compound	symmetry	case	theory	remark	conduction-band effective mass [m_e]
LiTiPtIn	F-43m	-	DFT (PBEsol)	doubtful: two programs disagree under PBEsol	1.39
In<sub>2</sub>HfBr<sub>2</sub>I<sub>4</sub>	C2/m	-	hybrid DFT (HSE06)	doubtful	1.06
BiTeO<sub>4</sub>F	C2/m	-	DFT (r2SCAN)	-	0.84
CaNiBr<sub>6</sub>	R-3	-	DFT (PBEsol)	-	2.10
ZnMn3F8	C222	-	r2SCAN+U	-	0.57
Ba<sub>2</sub>AtBrF<sub>2</sub>	P4mm	-	r2SCAN+rVV10	-	0.51
Ag5Ba2CeS6	C2/m	-	DFT (r2SCAN)	-	1.10
NaBaCoH6	F-43m	+3.38% shear strain between [110] and [001]	DFT (r2SCAN)	doubtful	0.99
La3ZnAlSe7	P63	-	r2SCAN+rVV10	-	1.00
PtSn<sub>2</sub>S<sub>3</sub>Se<sub>3</sub>	P3m1	-	DFT (r2SCAN)	-	0.41
PbCo(SeO<sub>3</sub>)<sub>2</sub>	Pna2<sub>1</sub>	-	r2SCAN+U	-	4.10
chalcopyrite AgGaSe2	I-42d	-	DFT (r2SCAN)	-	0.11
K<sub>2</sub>RaBr<sub>6</sub>	P-1	-	r2SCAN+rVV10	-	5.70
Rb<sub>2</sub>La<sub>2</sub>PuO<sub>6</sub>	C2/m	-	DFT (r2SCAN)	-	4.90
rambergite (manganese(II) sulfide)	-	-	DFT (r2SCAN)	-	2.00
ytterbium oxychloride	R-3m	-2% uniaxial strain along [11-20]	MS1	-	1.22
copper niobium sulfide	P-43m	on the lattice of Cu3VS4	DFT (PBEsol)	-	1.18
Cu<sub>5</sub>(SeO<sub>3</sub>)<sub>4</sub>Cl<sub>2</sub>	P2<sub>1</sub>/c	-	DFT (r2SCAN)	-	35.00
BaCaAuSb	F-43m	-	DFT (PBEsol)	-	0.13
C<sub>13</sub>H<sub>14</sub>BrN<sub>3</sub>O<sub>2</sub>	P-1	-	r2SCAN+rVV10	-	6.00
HgPb<sub>2</sub>Cl<sub>4</sub>	C2/m	-	DFT (PBEsol)	-	0.29
Na<sub>3</sub>Pu<sub>4</sub>O<sub>12</sub>	P-1	-	DFT (r2SCAN)	-	7.60
Nb<sub>2</sub>Ru<sub>3</sub>Ge<sub>2</sub>	R3m	-	DFT (r2SCAN)	-	0.32
KEu<sub>2</sub>Si<sub>4</sub>O<sub>10</sub>F	P2<sub>1</sub>/c	-	DFT (r2SCAN)	-	0.73
Y<sub>2</sub>CuInSe<sub>4</sub>	Cmcm	-	r2SCAN+rVV10	-	0.60
Rb<sub>3</sub>MnSc<sub>3</sub>S<sub>8</sub>	R-3m	-	r2SCAN+rVV10	-	1.20
Y3AlO6	R3	at 6 GPa	AM05	-	0.64
Al2SSe2	Imm2	-	TASK	-	0.38
Tl<sub>3</sub>Fe<sub>2</sub>Cl<sub>9</sub>	P-3m1	-	r2SCAN+U+rVV10	-	5.80
AgAuN2O6	P2	-	DFT (LDA)	-	1.77
In8P7As	Fmm2	-	DFT (PBEsol)	-	0.04
Mg<sub>3</sub>ZnSeTe<sub>3</sub>	R3m	-	r2SCAN+D3(BJ)-ATM	-	0.17